Sr4NiCu3 in P-6m2, spin-orbit: if heavy by phonons alone in r²SCAN, at 300 K => phonon contribution to the electrical resistivity at 300 K at the r2SCAN level, with any spin-orbit coupling (SOC) correction included 15.07 uOhm cm, electron mean free path λ at 300 K (r2SCAN, with any SOC correction) 15.5 nm